1. Ti3Co4Ge3 (space group No. 44): r²SCAN total magnetic moment 0.00 μB/formula unit
2. Li2MgMnPd4 (space group No. 166): GGA-PBEsol (remark: another spin order may be lower) total magnetic moment per formula unit 4.46 μB
3. wurtzite AlP: r²SCAN+rVV10 magnetic moment per formula unit 0.00 μB
4. CoMnO2 (space group No. 33): r²SCAN+U magnetic moment 2.0 μB per formula unit
5. EuZn2Sb2 (space group No. 164): r²SCAN+rVV10 magnetic moment 6.98 μB per formula unit
6. CaScAg2 (space group No. 123): GGA-PBEsol total magnetic moment 0.00 μB/formula unit
7. CdCoPO5 (space group No. 5): PBE+U (remark: another spin order may be lower) total magnetic moment per formula unit 1.34 μB
8. BeSiP2 (space group No. 122): r²SCAN magnetic moment per formula unit 0.00 μB
9. LiAuIn2Te4 (space group No. 82): r²SCAN magnetic moment 0.00 μB per formula unit
10. Eu2W3O12 (space group C2/c): BLYP net magnetic moment 12.00 μB per formula unit
11. ErAs (space group No. 225): MS2 (remark: other calculations of this phase find no net moment) total spin moment 2.91 μB/formula unit
12. Ra2US6 (space group No. 137): r²SCAN+rVV10 magnetic moment 2.00 μB per formula unit